crystal  space group  theory  result
intermetallic CuRu5Pt2Zn2  C2  PET-OMAD-S (machine-learned potential)  unit cell volume (20 atoms) 269.8 Å³
intermetallic PtPd2  Cmcm  DFT (PBEsol)  volume of the conventional unit cell 176.0 Å³; number of formula units Z 4; volume per atom 14.67 Å³
A-type dieuropium trioxide  -  MACE-MPA-0 (machine-learned potential)  cell volume V (5 atoms) 75.24 Å³
IrCo2Cu2Al10  P4mm  PET-OMAD-S (machine-learned potential)  cell volume V (15 atoms) 233.1 Å³; volume per atom 15.54 Å³
intermetallic RhCu3  Cmmm  PET-OMat-S (machine-learned potential)  volume of the unit cell 100.2 Å³; number of formula units Z 2; volume per atom 12.52 Å³
La2AgP2O  C2/m  SevenNet-0 (machine-learned potential)  unit cell volume 514.0 Å³; number of atoms in the cell 24
B1 lanthanum monotelluride  -  r2SCAN meta-GGA  volume of the unit cell (Z = 4) 273.5 Å³
aluminum titanium nitride (AlTi3N5)  Cmcm  r2SCAN meta-GGA  volume of the unit cell (Z = 4) 340.2 Å³
vanadium selenide (VSe4)  P4/mcc  MACE-MPA-0 (machine-learned potential)  unit cell volume 217.9 Å³; number of formula units Z 2; volume per atom 21.79 Å³
intermetallic Au4Cu2LiZn2  C2/m  PET-OMAD-S (machine-learned potential)  unit-cell volume (Z = 2) 260.0 Å³
intermetallic Sc3HfAl2Rh6  Immm  r2SCAN meta-GGA  cell volume V 372.8 Å³; number of atoms in the cell 24; volume per atom 15.54 Å³
scandium yttrium aluminum nitride (Sc2YAlN4)  Cm  DFT (PBEsol)  volume of the conventional unit cell 182.0 Å³; number of atoms in the cell 16; volume per atom 11.37 Å³
Ba2ZnWO6  Fm-3m  DFT (PBEsol)  unit cell volume (Z = 4) 528.4 Å³
LaAcO2Te  Cmcm  HSE06 hybrid DFT  cell volume (Z = 4) 563.6 Å³; volume per atom 28.18 Å³
Zn4STe3  Pmm2  DFT (PBEsol)  unit-cell volume (8 atoms) 204.1 Å³
Ba2H3I  P-3m1  r2SCAN meta-GGA  volume of the conventional unit cell (6 atoms) 142.7 Å³; volume per atom 23.78 Å³
LaPdSn  P63/mmc  DFT (PBEsol)  volume of the conventional unit cell 143.4 Å³; number of formula units Z 2
sodium erbium chloride (Na3ErCl6)  P21/c  r2SCAN+rVV10  unit cell volume (20 atoms) 477.4 Å³; volume per atom 23.87 Å³
intermetallic TiAg  Pm-3m  DFT (PBE)  unit-cell volume (Z = 1) 35.37 Å³
copper mercury indium selenide (CuHg2InSe4)  Cm  MACE-MPA-0 (machine-learned potential)  conventional cell volume (Z = 2) 450.0 Å³
yttrium scandium indium nitride (YScInN3)  Imm2  DFT (PBEsol)  cell volume 152.6 Å³; number of formula units Z 2
Li2SnGeTe4  Cm  SevenNet-0 (machine-learned potential)  cell volume V (16 atoms) 482.4 Å³
SrPd(CN)4  I4/m  r2SCAN+rVV10  unit cell volume (20 atoms) 396.8 Å³; volume per atom 19.84 Å³
intermetallic Ba6IrPt2  R-3  r2SCAN meta-GGA  cell volume V (hexagonal axes) 1201 Å³; number of atoms in the cell 27; volume per atom 44.48 Å³